Calculated properties

Q: What does r2SCAN give for Co2Pt (No. 71)?
A: The states at the Fermi level is 0.98 per eV per atom.

Task: estimate the r2SCAN+rVV10 shifted to the HSE06 gap result for C30H30HgN4 (No. 2).
Answer: calculated onset above band gap 0.05 eV, onset of direct absorption at 10 per μm 2.62 eV, direct absorption at 589 nm 0.00 per μm and efficiency of an ideal solar cell 0.5 μm thick by direct absorption 10.6 %

Task: estimate the MACE-MPA-0 (machine-learned potential) result for TiGeO4 (C2221).
Answer: volume 20 Å³ per atom

Task: estimate the GAM result for Ba2FeCu3Ga10 (No. 8) (under an applied pressure of 7.5 GPa).
Answer: calculated band gap 0.0 eV

Q: What does r2SCAN give for La6ReO12 (No. 148)?
A: The field gradient Vzz (La) is -19.6 ×10²¹ V/m², the field gradient's asymmetry (La) is 0.56, the quadrupole coupling size (La) is 97.5 MHz, the highest NQR line (La) is 20.2 MHz, the field gradient Vzz (Re) is -20.6 ×10²¹ V/m² and the field gradient's asymmetry (Re) is 0.00.

Q: What does HISS give for the neutral V_W defect (site 2 of 4) in W4MoS7Se3 (No. 8) (periodic cell with 30 atoms)?
A: The calculated gap between filled and empty levels is 0.000 eV.

Task: estimate the PBEsol result for SiSe2 (Fdd2) (on the lattice of GeSe2).
Answer: lowest optical phonon at the zone centre (negative if imaginary) 20.63 cm⁻¹

Q: What does r2SCAN give for TaRhZn (No. 194)?
A: The shear modulus is 64.9 GPa, the Young's modulus is 177 GPa, the Poisson ratio is 0.36, the density is 13.1 g/cm³, the hydrostatic bulk modulus is 213 GPa and the universal anisotropy index is 1.2.

Task: estimate the r2SCAN+rVV10 result for ScPaBr6 (No. 12).
Answer: calculated band gap 0.3 eV

Q: What does r2SCAN+rVV10 give for BaSiO3(001) (P212121)/BaO(100) (Fm-3m)?
A: The work of separation is 0.442 J/m², the shortest distance across is 2.72 Å and the interface dipole is 0.0674 eV.

Task: estimate the PET-OMat-S (machine-learned potential) result for Mo2CuAl (P4/mmm).
Answer: volume 15 Å³ per atom

Q: What does r2SCAN+rVV10 give for Cu2CdGeTeSe3(10-1) (No. 8) (remark: may be polar)?
A: The surface energy is 0.6 J/m².

Task: estimate the r2SCAN shifted to the HSE06 gap result for BaOsTeO6 (P312).
Answer: calculated onset above band gap 0.00 eV, onset of direct absorption at 10 per μm 1.32 eV, direct absorption at 589 nm 18 per μm and efficiency of an ideal solar cell 0.5 μm thick by direct absorption 33.2 %

Q: What does r2SCAN+rVV10 give for Cs3PrY2Se6 (No. 12) (remark: 4f levels left out)?
A: The energy above hull is 4 meV/atom and the density is 5.01 g/cm³.

Q: What does r2SCAN+D3(BJ)-ATM give for H2InCl5 (No. 1)?
A: The electron effective mass is 0.81 electron masses.

Task: estimate the r2SCAN+rVV10 result for AgCl(100) (Fm-3m)/BaTiO3(100) (Amm2).
Answer: work of separation 1.15 J/m², shortest distance across 2.53 Å and interface dipole 0.306 eV

Q: What does r2SCAN+rVV10 give for Li4Dy3TmTe8 (No. 166) (remark: 4f levels left out)?
A: The energy above hull is 1 meV/atom, the density is 6.30 g/cm³ and the formation energy with spin-orbit coupling is -1.505 eV/atom.

Q: What does HSE06 give for Rb3Mn2PaO8 (C2)?
A: The calculated least direct gap is 2.38 eV and the calculated band gap with spin-orbit coupling is 2.26 eV.

Q: What does r2SCAN give for La4Sn2O (No. 139)?
A: The bulk modulus is 62 GPa.

Q: What does r2SCAN+rVV10 give for BaSb3(100) (No. 12) (top layer Sb, then 2 Sb)?
A: The outer atoms move out from slab middle (Sb) is -0.85 Å.

Q: What does r2SCAN give for La2ScRh4Si3 (P-4m2)?
A: The absorption of a small sphere in water (400 to 700 nm) is 13 μm²/μm³ and the absorption of a small sphere in water (700 to 1350 nm) is 6.8 μm²/μm³.

Task: estimate the HSE06 result for the Te_Bi defect in Bi6TeO12 (No. 148).
Answer: transition level above valence band (+1/-1) 2.18 eV and transition level below conduction band (+1/-1) 1.35 eV

Task: estimate the r2SCAN result for Ba2BiSbO6 (C2/m).
Answer: mean on site force constant (Ba) 88 N/m, mean on site force constant (Bi) 192 N/m, mean on site force constant (Sb) 531 N/m and mean on site force constant (O) 139 N/m

Q: What does GFN1-xTB (tight binding) give for MgBi2Te4 (No. 166) (+1.2% shear deformation between [0001] and [1-100]) (remark: without LO-TO splitting)?
A: The highest zone-center phonon is 249 cm⁻¹.